Simulation summary

Calculations on hexagonal HfZrCTe (P6̄m2) with PET-OMAD-S (machine-learned potential) yield a unit cell volume of 139.2 Å³ and a number of formula units Z of 2.
Calculations on monoclinic Ca₃V₅O₁₂ (C2/c) with r2SCAN+U yield a unit cell volume (160 atoms) of 1915 Å³.
With r²SCAN, we obtain for orthorhombic FeCo₂B₃ (Cmcm) a unit cell volume (24 atoms) of 185.3 Å³.
Calculations on monoclinic lithium tetrachlorogallate (LiGaCl₄) (C2/m) with PBE+D3(BJ) yield a unit cell volume (12 atoms) of 252.8 Å³ and a volume per atom of 21.07 Å³.
With GGA-PBEsol, we obtain for Fe5Zn4Si (P4/mmm) a unit cell volume of 117.1 Å³ and a number of atoms in the cell of 10.
Calculations on trigonal In₂SeS₂ (P3̄m1) with r2SCAN+rVV10 yield a unit cell volume of 118.2 Å³ and a number of formula units Z of 1.
Calculations on tetragonal KPt₄BAs₂ (P4/mmm) with r²SCAN yield a unit cell volume of 150.1 Å³, a number of atoms in the cell of 8 and a volume per atom of 18.76 Å³.
With GGA-PBE, we obtain for aluminium antimonide (AlSb) a unit cell volume (Z = 4) of 241.0 Å³.
With GGA-PBEsol, we obtain for tetragonal Ag₂CuIn (P4/mmm) a unit cell volume (4 atoms) of 65.75 Å³.
Calculations on rhombohedral AcNpN₃ (R3̄c) with r²SCAN yield a unit cell volume (hexagonal axes, Z = 6) of 464.4 Å³ and a volume per atom of 15.48 Å³.
With HSEsol, we obtain for HfZn3Ga3 (R-3m) a unit cell volume (hexagonal axes, Z = 3) of 369.2 Å³.
Calculations on Nb2CB (R-3m) with SevenNet-l3i5 (machine-learned potential) yield a unit cell volume (hexagonal axes, 12 atoms) of 143.2 Å³.
With r²SCAN, we obtain for orthorhombic Ca₂In₂O₅ (Ima2) a unit cell volume of 510.1 Å³ and a number of atoms in the cell of 36.
Calculations on trigonal AuInSn₂ (P3̄m1) with GGA-PBE yield a unit cell volume of 110.3 Å³ and a number of formula units Z of 1.
With r²SCAN, we obtain for orthorhombic NaK₂TlBr₄ (Cmmm) a unit cell volume of 541.1 Å³ and a number of formula units Z of 2.
Calculations on rhombohedral Ti₂CuAl₂ (R3m) with GGA-PBEsol yield a unit cell volume (hexagonal axes) of 232.1 Å³ and a number of formula units Z of 3.
Calculations on monoclinic samarium orthoantimonate (SmSbO₄) (P2₁/c) with r²SCAN yield a unit cell volume of 312.7 Å³ and a number of formula units Z of 4.
With r2SCAN0, we obtain for M'-YTaO4 (P2/c) a unit cell volume of 145.3 Å³, a number of atoms in the cell of 12 and a volume per atom of 12.11 Å³.
With GGA-PBEsol, we obtain for monoclinic Cu₃Al₄ (C2/m) a unit cell volume of 190.9 Å³ and a number of atoms in the cell of 14.
Calculations on orthorhombic NiCuIn (Amm2) with rVV10 yield a unit cell volume (Z = 4) of 203.7 Å³ and a volume per atom of 16.97 Å³.
With revPBE, we obtain for orthorhombic Hg₃S₂Se (Imm2) a unit cell volume (Z = 2) of 349.9 Å³.
Calculations on rhombohedral lithium hydrogen difluoride (LiHF₂) (R3̄m) with vdW-DF-cx yield a unit cell volume (hexagonal axes, 12 atoms) of 104.6 Å³.
With GGA-PBEsol, we obtain for tetragonal TeSe₃ (P4/mmm) a unit cell volume of 96.46 Å³, a number of formula units Z of 1 and a volume per atom of 24.12 Å³.
With HSE, we obtain for Ag24(CO4)(AsO4)6(SO4) (R3) a unit cell volume (hexagonal axes) of 2794 Å³ and a number of atoms in the cell of 192.